Simulation summary

| Compound | Symmetry | Functional | Calculated band-gap energy [eV] |
|---|---|---|---|
| Sr₂Y₂O₅ | P2₁/m | r2SCAN meta-GGA | 3.68 |